Calculated properties

1. Y2CuHfO6 in P21/m: r2SCAN meta-GGA total magnetic moment per atom 0.0 μ_B/atom
2. Bi3Se5O14F in #4, Sb on the Se site: r2SCAN, against HSE06's band edges acceptor level above the VBM 1.83 eV, depth ΔE of the deepest defect level from the closer of Ec and Ev 1.83 eV
3. AuAc3O6 in #10: r2SCAN + SOC spin-orbit-induced spin splitting in the valence band 0.00 meV, spin-splitting coefficient αVB 0.00 eV Å, CB spin splitting 0.00 meV, spin-splitting strength α in the conduction band 0.00 eV Å
4. GdTeF in #129: HSE06 hybrid DFT total magnetic moment per atom 2.3 μ_B/atom
5. Y4SrSi3O13 in #173: r2SCAN meta-GGA NLO coefficient d_powder 0.12 pm/V, max. d_SHG (all polarizations parallel) 0.13 pm/V, Miller coefficient 0.009 pm/V
6. Bi2Ca4S in #139: r2SCAN+rVV10 shifted to the HSE06 gap computed absorption onset energy minus bandgap 0.23 eV, energy at which direct absorption first reaches 10 per micrometre 1.68 eV, linear absorption coefficient (direct transitions, 589 nm) 23 per μm, ideal solar cell efficiency η (thickness L = 0.5 μm, direct absorption) 27.8 %
7. C28H34CuN4O6 in #2: r2SCAN+rVV10 μ0M 0.018 T
8. Sr4Fe3MoO12 in Im-3m: r2SCAN meta-GGA average spin moment ms per Fe site including the moments it induces 4.55 μ_B
9. Ca6Sn2NF in Fm-3m: SevenNet-0 (machine-learned potential) volume 24 Å^3/atom
10. Bi4Ni4Zr2Hf in #121: r2SCAN meta-GGA me* (DOS) 0.39 mₑ, Nc at room temperature 6.2e+18 per cm³, energy distance from the lowest conduction band to the next 0.09 eV, hole effective mass mh* 0.72 mₑ, effective hole mass for density of states calculations 2.1 mₑ, effective density of states at the valence band edge at room temperature 7.4e+19 per cm³
11. TiMnLi4O6 in #5: r2SCAN+U me* (DOS) 4.8 mₑ, Nc at room temperature 2.7e+20 per cm³, energy separation to the next conduction band of the same spin 0.10 eV, exchange splitting between the conduction band minima of the two spin channels 0.52 eV, hole effective mass mh* 2.9 mₑ, effective hole mass for density of states calculations 3.1 mₑ
12. C11H14O4 in P21: r2SCAN+rVV10 me* 7.80 mₑ
13. BeLuLa3S7 in #173: r2SCAN meta-GGA Vzz(La) 9.42 ×10²¹ V/m², electric field gradient asymmetry η at the lanthanum nucleus 0.63, La quadrupolar coupling magnitude 46.9 MHz, La NQR frequency ν_NQR (highest line) 9.63 MHz, Vzz(Lu) -3.79 ×10²¹ V/m², electric field gradient asymmetry η at the lutetium nucleus 0.00
14. SiH2 in #11: r2SCAN + SOC spin-orbit-induced spin splitting in the valence band 0.00 meV, spin-splitting coefficient αVB 0.00 eV Å, CB spin splitting 0.00 meV, spin-splitting strength α in the conduction band 0.00 eV Å
15. Al2CS in #115, N on the S site, under the most favorable growth conditions for the defect: r2SCAN with HSE06 band edges (remark: further charges may be stable) formation energy for EF in the middle of the band gap 2.54 eV
16. CuRhAg2 in #99: GGA-PBEsol longitudinal sound speed in the polycrystalline material 4.498 km/s, transverse acoustic velocity vT in polycrystalline form 2.083 km/s, θD from elastic constants 286.2 K
17. Ca5Ga2Sb6 in Pbam: r2SCAN + SOC (remark: The undoped crystal's own electrons and holes change the coefficient by 10 μV/K or more up to 10¹⁹ per cm³ at 300 K, up to 10²⁰ at 600 K and up to 10²⁰ at 900 K, and the second set's often at heavier doping and lower temperature too. Those values, of which some even have their sign reversed, hang on the gap, and on giving electrons and holes the same relaxation time. r2SCAN usually makes a gap too narrow. HSE06 gives these bands a gap of 0.30 eV) undoped thermopower at room temperature with ∇T along a 46 μV/K, undoped thermopower at 600 K with ∇T along a 45 μV/K, undoped thermopower at 900 K with ∇T along a 41 μV/K, thermoelectric power of the undoped crystal parallel to the b axis at room temperature -203 μV/K, thermoelectric power of the undoped crystal parallel to the b axis at 600 K -155 μV/K, thermoelectric power of the undoped crystal parallel to the b axis at 900 K -132 μV/K
18. Tl4PbTe3 in I4/mcm, neutral Tl vacancy, Tl-rich: r2SCAN+rVV10 energy of formation 0.7 eV
19. BaAs2 in #7, Sn on the As site, Wyckoff site 2a, (x, y, z) = (0.9, 0.35, 0.71), atomic chemical potentials minimizing the defect formation energy: r2SCAN+rVV10 with HSE06 band edges formation energy for EF in the middle of the band gap 1.05 eV
20. Sr2TiO4(110) with a SiO2(110) [I-42d] overlayer: r2SCAN+rVV10 closest atomic contact across the interface 1.62 Å
21. SnPdNb6 in #65: r2SCAN meta-GGA Vzz(Pd) 1.31 ×10²¹ V/m², electric field gradient asymmetry η at the palladium nucleus 0.13, Pd quadrupolar coupling magnitude 20.9 MHz, Pd NQR frequency ν_NQR (highest line) 6.25 MHz, Vzz(Sn) 4.28 ×10²¹ V/m², electric field gradient asymmetry η at the tin nucleus 0.19
22. MgGeP2 in I-42d: GGA-PBEsol softest optical mode frequency at q = 0 (negative if unstable) 99.19 cm^-1
23. SnGaY4O in #63: r2SCAN meta-GGA Fermi-level DOS including spin-orbit effects 0.63 per eV per atom
24. CoVSi in #216: PET-OMat-S (machine-learned potential) B0 191 GPa
25. Bi4Te3 in R-3m: r2SCAN+rVV10 volume 35 Å^3/atom
26. C8H8Br2CoN4 in I4122: r2SCAN+rVV10 Pugh ratio (K/G) 2.08, longitudinal acoustic velocity 3.97 km/s, transverse acoustic velocity 2.15 km/s, average acoustic velocity 2.40 km/s, ΘD 313 K, minimum lattice thermal conductivity 0.88 W/(m K)
27. Al2SiO5 in #58, P on the Si site, under the most favorable growth conditions for the defect: r2SCAN with HSE06 band edges defect formation energy of the +1 charge state for EF at the valence band edge -3.25 eV, defect formation energy of the -1 charge state for EF at the valence band edge 7.94 eV
28. Cu2InAlS4 in I-42m, at 600 K: r2SCAN meta-GGA 50% quantile of the κL-weighted phonon frequency distribution for a 100 nm grain size 44 cm^-1, 90% quantile of the κL-weighted phonon frequency distribution for a 100 nm grain size 81 cm^-1
29. Tm2Te4O11 in #15: HSE06 hybrid DFT (remark: 4f levels left out) computed minimum direct band gap 4.70 eV, computed SOC-corrected band gap 4.59 eV, computed minimum vertical band gap in the presence of SOC 4.67 eV
30. Al4CO4 in Cmc21, (010) surface: r2SCAN meta-GGA surface ionisation energy 5.5 eV
31. YLa3Se6 in #148: r2SCAN+rVV10 me* 2.80 mₑ
32. cristobalite-type BPO4 in #82, conduction-band electrons: HSE06 + SOC thermopower S with 1e+18 carriers/cm³ at 600 K -508 μV/K, thermopower S with 1e+19 carriers/cm³ at 600 K -312 μV/K, thermopower S with 1e+20 carriers/cm³ at 600 K -135 μV/K